Simulation summary

crystal, space group, functional, result
Sr₅CaS₆, C2/m, r²SCAN+rVV10, conventional cell volume 635.8 Å³; number of formula units Z 2
Au₂Al₃, P3̄m1, DFT-LDA, conventional cell volume (5 atoms) 85.72 Å³
platinic oxide, P2₁/c, r²SCAN+rVV10, unit cell volume 180.9 Å³; number of formula units Z 6
TaNbCo₂Ge₂, P4̄m2, r2SCAN meta-GGA, unit cell volume 90.99 Å³; number of formula units Z 1; volume per atom 15.16 Å³
Sn₃PbSe₄, Pm3̄m, r2SCAN meta-GGA, unit-cell volume 222.2 Å³; number of formula units Z 1
Ba₂SrSeO₆, Fm3̄m, r²SCAN+D3(BJ)-ATM, unit cell volume (Z = 4) 583.5 Å³
Ca₂SbN₃, C2/c, HSE06 hybrid DFT, volume of the conventional unit cell (24 atoms) 379.3 Å³
MoRu₃, I4/mmm, r2SCAN meta-GGA, unit cell volume 112.3 Å³; number of atoms in the cell 8
CuSiBSe₄, I4̄, r2SCAN meta-GGA, cell volume (14 atoms) 279.9 Å³
Ba₂CaO₃, Immm, rigid-ion Morse (force field), volume of the conventional unit cell (Z = 2) 218.4 Å³
Al₂PAs, R3m, PET-OMat-S (machine-learned potential), volume of the unit cell (hexagonal axes) 266.0 Å³; number of formula units Z 3
NaRuO₃, R3̄m, r2SCAN meta-GGA, "volume of the unit cell (hexagonal axes, Z = 6) 379.5 Å³"
Cu4SnGeS6, Cm, r2SCAN meta-GGA, cell volume V 459.1 Å³; number of formula units Z 2
Ru2BC3, Fmm2, HSE12s, volume of the conventional unit cell (48 atoms) 412.9 Å³; volume per atom 8.601 Å³
gold, -, r2SCAN meta-GGA, unit cell volume (4 atoms) 70.16 Å³
delta-NbNi₃, -, SCAN, volume of the conventional unit cell 95.19 Å³; number of atoms in the cell 8; volume per atom 11.90 Å³
Al₃P₂As, I4̄m2, DFT (PBEsol), unit cell volume (Z = 2) 255.0 Å³; volume per atom 21.25 Å³
ScAgGe, P6̄2m, HSE06 hybrid DFT, unit cell volume (Z = 3) 166.2 Å³
TaNb2Co3Ge2Si, Amm2, SevenNet-l3i5 (machine-learned potential), unit cell volume 253.0 Å³; number of atoms in the cell 18; volume per atom 14.05 Å³
GaAlSiO4, Pna21, r2SCAN meta-GGA, volume of the conventional unit cell 404.0 Å³; number of atoms in the cell 28; volume per atom 14.43 Å³
Sr₂RuSe₄, I4/mmm, OFR2, cell volume V (Z = 2) 359.6 Å³
LiYS2, R-3m, r²SCAN+rVV10, "conventional cell volume (hexagonal axes, Z = 3) 241.6 Å³; volume per atom 20.13 Å³"
CrSi, P213, MS2, volume of the unit cell (Z = 4) 96.80 Å³; volume per atom 12.10 Å³
NdSiSe3, P21/c, r²SCAN+rVV10, unit-cell volume (Z = 4) 504.4 Å³
ordered LiTa₀.₅Nb₀.₅O₃, R3, DFT (PBE), volume of the conventional unit cell (hexagonal axes) 325.5 Å³; number of atoms in the cell 30
YCu₂BiO₂Se₂, Cm, SevenNet-0 (machine-learned potential), unit cell volume (48 atoms) 821.3 Å³; volume per atom 17.11 Å³
TlSe-type In₀.₅Ga₀.₅Se, I4/mcm, r²SCAN+rVV10, unit cell volume 404.6 Å³; number of atoms in the cell 16; volume per atom 25.29 Å³
TaNb₃N₄, Cm, PET-OMat-S (machine-learned potential), volume of the unit cell 174.1 Å³; number of formula units Z 2
GeNbCl5F3, P-1, r²SCAN+rVV10, unit cell volume 477.8 Å³; number of formula units Z 2
bismuthinite (bismuth sulphide), Pnma, r²SCAN+rVV10, cell volume 501.8 Å³; number of formula units Z 4
FeScSb₂O₆, P2₁/c, r²SCAN+U+rVV10, unit cell volume (40 atoms) 543.6 Å³
C₁₀H₃₄N₄Rb₂O₂₂P₄, P1̄, rVV10, conventional cell volume (76 atoms) 728.9 Å³